DFT (PBEsol) run on Al3As2Sb in P31m, trigonal finished: formation energy per atom = -0.3 eV per atom
r2SCAN meta-GGA run on ordered Hf0.5Ti0.5Pt in Amm2, orthorhombic (remark: metallic, and in good metals electrons carry most of the heat) finished: bulk modulus divided by modulus of rigidity = 3.12, longitudinal wave velocity = 4.27 km/s, transverse elastic wave velocity vt = 2.03 km/s, Debye sound velocity vD = 2.28 km/s, Debye temperature θD = 261 K, lower limit of lattice thermal conductivity = 0.69 W/(m K)
DFT (PBEsol) run on V4AuCuC2 (vanadium gold copper carbide) in P-6m2, hexagonal finished: lowest zone-center optical phonon frequency (negative if imaginary) = 71.08 cm⁻¹
r2SCAN meta-GGA run on Zr5Sn3C (zirconium tin carbide) in P6_3/mcm, hexagonal finished: calculated VBM–CBM gap = 0.0 eV
r2SCAN meta-GGA run on YIr2CuB (yttrium iridium copper boride) in P4/mmm, tetragonal finished: bulk modulus K = 196 GPa
r²SCAN+rVV10 run on KTlOsCl6 in C2 finished: ΔE_hull = 83 meV atom⁻¹, crystal binding energy relative to isolated atoms = 3.35 eV per atom, D_calc = 4.15 g/cc, heat of formation with spin-orbit effects included = -1.149 eV per atom
DFT (PBEsol) run on Ru2Ir2CuAl3 in R-3m, (11-20) surface, 4.2 Å film finished: D(E) averaged from about 0.2 eV below to about 0.2 eV above EF = 1.213 states/eV per atom
CCSD(T) embedded in RPA+ run on ZnTe, Al migration by the vacancy mechanism, zinc-blende, on Zn's site, paired with a vacancy of Zn, charge -1 (remark: this method missed its lab check) finished: 3D migration barrier = 1.43 eV
r2SCAN meta-GGA run on La2Pd2AsPO2 in P4mm, tetragonal, temperature: 600 K (remark: metallic, and in good metals electrons carry most of the heat; the lattice part leaves out scattering by electrons, so may be too high) finished: phonon thermal conductivity = 1.6 W/(m K), κL (isotopically pure) = 1.6 W/(m K), κ_lat (grain size 100 nm) = 1.4 W/(m K), lattice contribution to the thermal diffusivity = 0.70 mm²/s, CV = 2.21 MJ/(m³ K), heat-capacity-weighted anharmonic phonon linewidth as a percentage of frequency = 7.5
PBE0 run on HfP2O7 in P-1, triclinic finished: net magnetization = 0.0 μB/atom
r2SCAN meta-GGA run on La2NbIr3Ge4 in P-4m2 finished: partial DOS of La 5d states at EF per eV and La atom = 0.64, partial DOS of La 4f states at EF per eV and La atom = 0.10, partial DOS of Nb 4d states at EF per eV and Nb atom = 1.09, partial DOS of Ir 5d states at EF per eV and Ir atom = 0.66, partial DOS of Ge 4s states at EF per eV and Ge atom = 0.036, partial DOS of Ge 4p states at EF per eV and Ge atom = 0.36
r2SCAN meta-GGA run on Sc8CAs3S3 in R-3m, rhombohedral finished: real part of the dielectric constant at a wavelength of 633 nm = 6.1, ε″(633 nm) = 5.3
DFT (PBEsol) run on MgCd2Hg2S5 (magnesium cadmium mercury sulfide) in I-4m2, tetragonal, (100) surface, 8.3 Å thick film finished: calculated direct gap Eg,dir = 1.375 eV
r²SCAN+rVV10 run on NiSb2(010)/triclinic HfZrO4(001) [baddeleyite (001)] junction finished: minimum interfacial distance = 2.14 Å, potential step due to the interface dipole = 0.26 eV
r2SCAN meta-GGA run on La2Ga3Si (lanthanum gallium silicide) in Pmm2, orthorhombic (remark: metallic, and in good metals electrons carry most of the heat) finished: bulk modulus divided by modulus of rigidity = 1.27, longitudinal wave velocity = 5.13 km/s, transverse elastic wave velocity vt = 3.18 km/s, Debye sound velocity vD = 3.51 km/s, Debye temperature θD = 366 K, lower limit of lattice thermal conductivity = 0.79 W/(m K)
r2SCAN meta-GGA run on Nb2AlB6 (niobium aluminum boride) in P6/mmm, hexagonal, (10-11) surface finished: surface energy per unit area = 1.9 J m-2